Simulation summary

Formula  Space group  Theory  Electronic DOS at the Fermi energy [per eV per atom]
CsCuCrTeSe2  P21/m  r2SCAN+rVV10  0.27
Mg2NiCu4Zn  P4/mmm  r²SCAN  0.36
Al4Ni15Sn  P4/mmm, No. 123  r²SCAN  0.55
Sc2Ru5AlB2  P4/mbm  r²SCAN  0.78